First-principles data

DFT-r2SCAN gives Cu₂GaAlS₄ in I4̄2m, tetragonal an average volume per atom of 18.4 A^3/atom.
DFT-PBEsol gives PbZn₃S₂Se₂ in Pm, monoclinic (keeping the HgZn₃S₂Se₂ lattice) (remark: without LO-TO splitting) a highest optical phonon frequency at Γ of 352 cm^-1.
r2SCAN+U predicts that Ni₂P₅O₁₅ in P2/c, monoclinic (T/K = 600) (remark: metallic, and in good metals electrons carry most of the heat; the lattice part leaves out scattering by electrons, so may be too high) has a κL of 1.2 W/(m·K), a κ_lat without phonon-isotope scattering of 1.2 W/(m·K), a lattice thermal conductivity at a crystallite size of 100 nm of 1.2 W/(m·K), a phonon thermal diffusivity Dph of 0.42 mm²/s, a constant-volume heat capacity of 2.94 MJ/(m³ K) and a heat-capacity-weighted relative anharmonic linewidth (% of phonon frequency) of 6.5.
DFT-r2SCAN gives Gd₆AmO₁₂ in R3̄, rhombohedral a mean atoms-in-molecules (AIM) basin volume for Gd of 14.7 Å³, a mean atoms-in-molecules (AIM) basin volume for Am of 14.1 Å³ and a mean atoms-in-molecules (AIM) basin volume for O of 14.5 Å³.
DFT-r2SCAN gives CrFe2 in P-3m1 an imaginary part of the interband dielectric function at 3 eV of 29 and an imaginary part of the interband dielectric function at 5 eV of 7.7.
r2SCAN+rVV10 gives amorphous Si₄₇N₄₃O₁₀ (ρ = 2.877 g/cm³) (remark: a learned potential made the glass) a calculated pressure of -1.8 GPa.
r2SCAN+rVV10 predicts that the (110) surface of Sr5As4 in Cmce (ending in half a plane of Sr over Sr and As, from the bulk band edges) has a surface IP of 2.90 eV.
PET-OMat-S (machine-learned potential) gives MgCd₂Zn₂O₅ in Cm, monoclinic (remark: without LO-TO splitting) a highest optical phonon frequency at Γ of 517 cm^-1.
DFT-r2SCAN predicts that the (010) facet of MgNb₂O₄ in Pbcm, orthorhombic (outermost layer a half layer of Mg, subsurface 2 O, 2 Nb, 2 O, Mg and 2 O) has a surface relaxation Δz of the outer Mg atoms (relative to the slab center, outward positive) of -0.32 Å.
DFT-r2SCAN gives MnP-type RhSi an E_form of -0.84 eV atom⁻¹. Experimentally, RhSi (P213) has a formation enthalpy of -122.17 kJ/mol, or -0.63312 eV/atom.
DFT-r2SCAN predicts that BaYB₁₂ in P4/mmm, tetragonal has an imaginary part of the interband dielectric function at 0.5 eV of 4.7, an imaginary part of the interband dielectric function at 0.75 eV of 13, an imaginary part of the interband dielectric function at 1 eV of 5.7, an imaginary part of the interband dielectric function at 1.25 eV of 2.2, an imaginary part of the interband dielectric function at 1.5 eV of 1.2 and an imaginary part of the interband dielectric function at 2 eV of 0.80.
r2SCAN on a learned potential's paths gives lead diffusion via vacancies in molybdomenite (PbSeO₃) (ion charge: 2, path: the easiest that leads in all three directions) a 3D migration barrier of 2.59 eV.
DFT-r2SCAN gives Co2Pd in I4/mmm an average energy of a set of vacancies of 1.38 eV.
DFT-r2SCAN gives SrNi₆Sn₆ in Immm, orthorhombic a mean atoms-in-molecules (AIM) basin volume for Sr of 16.2 Å³, a mean atoms-in-molecules (AIM) basin volume for Ni of 13.8 Å³ and a mean atoms-in-molecules (AIM) basin volume for Sn of 20.2 Å³.
r2SCAN+rVV10 gives Na₂CaCeBr₈ in P2/m, monoclinic a minimum calcium–bromine bond distance d_min of 2.77 Å, a minimum cerium–bromine bond distance d_min of 2.77 Å and a minimum sodium–bromine bond distance d_min of 2.81 Å.
r2SCAN shifted to the HSE06 gap gives Rb₂MnSc₂S₆ in C2/m, monoclinic a calculated absorption threshold measured from the band-gap energy of 0.17 eV, a direct-transition absorption onset at α = 10 × 10⁴ cm⁻¹ of 1.88 eV, a linear absorption coefficient (direct transitions, 589 nm) of 9.3 per μm and an ideal solar conversion efficiency of a 0.5 micron thick PV cell without phonon-assisted absorption of 28.3 %.
r2SCAN shifted to the HSE06 gap gives SrYAgF₆ in P3̄1c, trigonal a direct-transition absorption onset at α = 1 × 10⁴ cm⁻¹ of 6.79 eV, a calculated absorption threshold measured from the band-gap energy of 1.60 eV, a direct-transition absorption onset at α = 10 × 10⁴ cm⁻¹ of 8.17 eV, a linear absorption coefficient (direct transitions, 589 nm) of 0.00 per μm and an ideal solar conversion efficiency of a 0.5 micron thick PV cell without phonon-assisted absorption of 0.0 %.
DFT-r2SCAN predicts that Hf₃ZnN in Cmcm, orthorhombic has a bulk modulus of 162 GPa.
DFT-r2SCAN predicts that Al₂GeO₅ in Pnnm, orthorhombic has a convex hull distance ΔE_hull of 22 meV/atom, an atomisation energy per atom of 5.90 eV atom⁻¹ and a crystal density of 3.79 g/cc.
rSCAN predicts that Ti₃Si in Pm3̄m, cubic (remark: doubtful: the average over energy may be far from the value at the Fermi level itself, and can even change the other way) has a density of electronic states g(E) within roughly 0.2 eV on either side of the Fermi level of 1.027 states/eV per atom.
DFT-r2SCAN predicts that BaMgGa₂Si in Imm2, orthorhombic has a calculated band-gap energy of 0.00 eV.
r2SCAN+rVV10 predicts that C₆H₁₆N₂O₇P₂Zn in P1̄, triclinic has a single-crystal elastic constant C24 of -3.0 GPa, a single-crystal elastic constant C25 of -0.6 GPa, a single-crystal elastic constant C26 of -12.3 GPa, a single-crystal elastic constant C34 of 4.7 GPa, a single-crystal elastic constant C35 of -1.1 GPa and a single-crystal elastic constant C36 of -0.8 GPa.
DFT-HSE06 predicts that SrCa₃N₂F₂ in R3̄m, rhombohedral has a G_VRH of 44.43 GPa, a Hill-averaged Young's modulus of 109.7 GPa, a largest normal-mode wavenumber at the simulation cell's Brillouin-zone center of 519.6 cm^-1, an enthalpy of mixing ΔH_mix from the Fd3̄m end members Sr₂NF and Ca₂NF of 20.88 meV/atom, a polycrystalline Poisson's ratio ν (Hill average) of 0.234 and a longitudinal sound speed in the polycrystalline material of 6.091 km/s.
DFT-r2SCAN predicts that CrPt₅ in Cmmm, orthorhombic has a G-modulus of 80.0 GPa, a Young's modulus (Y) of 216 GPa, a Poisson's ratio ν of 0.35, a crystal density of 19 g/cc, a K of 245 GPa and a universal anisotropy of 0.27.